Computed values

At the r²SCAN level, KMnTc2O8 (#164) shows a field gradient Vzz (K) of -2.71 ×10²¹ V/m², a field gradient's asymmetry (K) of 0.00, a quadrupole coupling size (K) of 3.95 MHz, a highest NQR line (K) of 1.97 MHz, a field gradient Vzz (Mn) of -0.34 ×10²¹ V/m² and a field gradient's asymmetry (Mn) of 0.00.
According to PBEsol, a substitutional ruthenium impurity at the vanadium site in scheelite-type YVO4 (#88) (1 in 4) has a net spin moment of the cell of 1 μB and a largest spin moment on one atom of 0.475 μB.
According to r2SCAN+rVV10, CdAl2SiAs4 (I-42m) has a volume of 23.1 Å³ per atom.
According to r²SCAN, the Mössbauer signal from 99Ru nuclei in 6H-perovskite Ba3CeRu2O9 has an isomer shift against Ru metal (Ru) of -0.20 mm/s.
At the r2SCAN+rVV10 level, glassy SiO0.762N0.825 (remark: a learned potential made the glass) shows a Cahill-Pohl minimum thermal conductivity at 300 K of 1.4 W/(m K), a Cahill-Pohl minimum thermal conductivity at high temperature of 1.9 W/(m K), a longitudinal speed of sound of 8.50 km/s and a transverse speed of sound of 4.91 km/s.
At the DD-RSH-CAM level, a substitutional tin impurity at the arsenic site in Sr3As4 (#43) (site 16b at 0.09 0.5 0.0) shows a transition level above valence band (+1/0) of 0.16 eV, a transition level below conduction band (+1/0) of 1.04 eV, a transition level above valence band (0/-1) of 0.68 eV and a transition level below conduction band (0/-1) of 0.52 eV.
According to HSE06, Al7Te10 (R32) has a computed band gap of 2.12 eV.
At the r2SCAN+rVV10 level, C26H24CoN2O12 (P-1) shows an elastic constant (C44) of 20.3 GPa, an elastic constant (C55) of 4.4 GPa, an elastic constant (C66) of 4.7 GPa, an elastic constant (C14) of 0.6 GPa, an elastic constant (C15) of -2.3 GPa and an elastic constant (C16) of -0.6 GPa.